Calculated properties

Q: What does r²SCAN give for cubic Cu4TmLi (F-43m, cubic)?
A: The unit cell volume (24 atoms) is 346.8 Å³.

Task: estimate the r²SCAN result for orthorhombic WLaSbO6 (Pna21, orthorhombic).
Answer: unit cell volume (Z = 4) 555.8 Å³

Q: What does r²SCAN give for hexagonal Ta2Zr3Si3C (P63/mcm, hexagonal)?
A: The unit cell volume is 286.7 Å³ and the number of atoms in the cell is 18.

Q: What does r²SCAN give for rhombohedral HgNa2Cs2P2 (R-3m, rhombohedral)?
A: The unit cell volume (hexagonal axes) is 756.7 Å³ and the number of formula units Z is 3.

Task: estimate the r²SCAN result for cubic Fe4MnSc (F-43m, cubic).
Answer: unit cell volume 335.8 Å³, number of atoms in the cell 24 and volume per atom 13.99 Å³

Q: What does r²SCAN give for DyRh2Ge2 (I4/mmm)?
A: The unit cell volume (Z = 2) is 173.1 Å³.

Task: estimate the GGA-PBE result for NaLaTi2O6 (P4/mmm).
Answer: unit cell volume (10 atoms) 119.5 Å³

Task: estimate the r2SCAN+rVV10 result for InAlN2 (Pmc21).
Answer: unit cell volume 101.5 Å³ and number of formula units Z 2

Q: What does r²SCAN give for monoclinic NbBiO4 (C2, monoclinic)?
A: The unit cell volume is 185.6 Å³ and the number of atoms in the cell is 12.

Task: estimate the GGA-PBEsol result for Sc2HfIn (P4/mmm).
Answer: unit cell volume (4 atoms) 87.92 Å³ and volume per atom 21.98 Å³

Q: What does r²SCAN give for hexagonal CoW (P63/mmc, hexagonal)?
A: The unit cell volume (Z = 6) is 154.2 Å³ and the volume per atom is 12.85 Å³.

Q: What does r²SCAN give for rhombohedral CdMg4Se5 (R3m, rhombohedral)?
A: The unit cell volume (hexagonal axes) is 804.0 Å³ and the number of formula units Z is 3.